Simulation summary

CuCrO2 in Cmcm by PET-OMat-S (machine-learned potential) (remark: doubtful) -> unit cell volume 183.7 Å³, number of formula units Z 4
IrPtNiAl3 in P4mm by MACE-MPA-0 (machine-learned potential) -> unit cell volume (Z = 1) 80.40 Å³
Sc5Pt2Sb in I4/mcm by DFT-PBEsol -> unit cell volume 656.6 Å³, number of formula units Z 4
ZrInSn in Cmcm by DFT-r2SCAN -> unit cell volume (Z = 4) 272.9 Å³
Hg2Sn4Se5Te in P3m1 by DFT-r2SCAN -> unit cell volume 321.1 Å³, number of atoms in the cell 12
L10 CoPt by rSCAN -> unit cell volume 26.75 Å³, number of atoms in the cell 2
HfTi3N4Cl4 in Cmm2 by PET-OMat-S+D3(BJ) (machine-learned potential) -> unit cell volume 409.8 Å³, number of formula units Z 2, volume per atom 17.07 Å³
B2 RhFe by DFT (LDA) -> unit cell volume (2 atoms) 25.20 Å³
KNaGa2Si2 in P4mm by DFT-r2SCAN -> unit cell volume 140.4 Å³, number of atoms in the cell 6
ordered Mg0.5Zn0.5Pt3 in Fm-3m by r²SCAN+SOC -> unit cell volume 478.3 Å³, number of atoms in the cell 32, volume per atom 14.95 Å³
Ni8Pt2Si in C2/m by DFT-r2SCAN -> unit cell volume 252.1 Å³, number of atoms in the cell 22, volume per atom 11.46 Å³
TaNbW2As8 in Cm by DFT (LDA) -> unit cell volume 411.2 Å³, number of formula units Z 2
BiWSbO6 in C2 by DFT-r2SCAN -> unit cell volume 508.7 Å³, number of formula units Z 4
PtPdZnGa in P4mm by PET-OMAD-S (machine-learned potential) -> unit cell volume 56.44 Å³, number of formula units Z 1
Cu2ScAlO4 in C2/m by DFT-PBEsol -> unit cell volume 180.0 Å³, number of atoms in the cell 16
CuZnBr3 in C2/m by r²SCAN+rVV10 -> unit cell volume (20 atoms) 527.2 Å³
Ag2SiS3 in Cmc2_1 by PET-OMAD-S (machine-learned potential) -> unit cell volume (24 atoms) 493.1 Å³
HgIn2Te2Se2 in P2 by AM05 -> unit cell volume 227.2 Å³, number of atoms in the cell 7
MgPt5As in P4/mmm by DFT-HSE06 -> unit cell volume 110.1 Å³, number of atoms in the cell 7
Th2Be2I in P6_3/mmc by DFT-r2SCAN -> unit cell volume (Z = 2) 238.8 Å³
GeTe in P2_1 by rVV10 -> unit cell volume (4 atoms) 128.2 Å³
phenacite-type Ge3N4 by DFT-PBEsol -> unit cell volume 173.0 Å³, number of atoms in the cell 14
MnSbO4 in P2_1/c by DFT-r2SCAN -> unit cell volume (12 atoms) 131.3 Å³, volume per atom 10.94 Å³
BaNiSnGe2 in I4mm by SevenNet-l3i5 (machine-learned potential) -> unit cell volume (Z = 2) 227.5 Å³
Sc2InS4 in C2/m by r²SCANh -> unit cell volume 633.6 Å³, number of atoms in the cell 28, volume per atom 22.63 Å³
TiCuAl in Imma by MACE-MPA-0 (machine-learned potential) -> unit cell volume 176.8 Å³, number of atoms in the cell 12
VCr3B8 in P6/mmm by MACE-MPA-0 (machine-learned potential) -> unit cell volume (12 atoms) 90.85 Å³
La2AuSi in Amm2 by SevenNet-0 (machine-learned potential) -> unit cell volume (Z = 2) 221.3 Å³
VRe2Si2 in P4/mmm by DFT-r2SCAN -> unit cell volume 133.0 Å³, number of formula units Z 2
Ga3NAs2 in P3m1 by SG4 -> unit cell volume 223.3 Å³, number of formula units Z 2
CdSb in Fm-3m by r²SCAN+rVV10 -> unit cell volume 210.1 Å³, number of formula units Z 4
IrCu3H6 in R-3c by DFT-r2SCAN -> unit cell volume (hexagonal axes) 477.0 Å³, number of atoms in the cell 60